Computed values

| formula | space group | system | theory | remark | result |
|---|---|---|---|---|---|
| tetragonal bismuth oxyselenide | I4/mmm | - | HSE06 | - | theoretical bandgap energy 1.1 eV |
| tetragonal BaPdCm$_2$O$_5$ | P4/mbm | - | r2SCAN | - | shortest Pd–O distance 2.00 Å; minimum Cm–O interatomic distance 2.29 Å; shortest Ba–O distance 2.96 Å |
| monoclinic PbSn$_3$O$_8$ | P2 | wavelength: 355, thickness: 2000, diameter: 50, bias: 3, gap: HSE06, bands: semilocal, hole mobility: 12.7 | a device simulation on DFT inputs | with an input set by hand | μ$_p$ in the photodiode 12.7 cm2/V·s |
| monoclinic BaCoS$_2$ | P2$_1$/m | - | r2SCAN | - | b-axis hole mass m$_h$,b 1.9 m0; hole effective mass at 7° from the a* axis 2.3 m0; hole effective mass at 7° from the c axis 6.5 m0 |